Simulation summary

Crystal  Space group  Theory  ΔE_coh (DMC − DFT) [eV/atom]
cubic rubidium dodecahydro-closo-dodecaborate  Fm-3, no. 202  diffusion Monte Carlo on cohesion (with LDA's fixed nodes, against r2SCAN)  -0.05